Calculated properties

## trigonal CoF2N2 (P-3m1)
r2SCAN+rVV10 results
abs(CQ) for N: 5.68 MHz
highest pure quadrupole resonance frequency of nitrogen: 4.26 MHz
Vzz at the F nucleus: -4.42 ×10²¹ V/m²
F quadrupolar asymmetry parameter ηQ: 0.07

## tetragonal GaMnNbO6 (P42nm)
r2SCAN+U results
abs(CQ) for Ga: 6.91 MHz
highest pure quadrupole resonance frequency of gallium: 3.46 MHz
Vzz at the Nb nucleus: -4.35 ×10²¹ V/m²
Nb quadrupolar asymmetry parameter ηQ: 0.99
abs(CQ) for Nb: 33.6 MHz
highest pure quadrupole resonance frequency of niobium: 5.13 MHz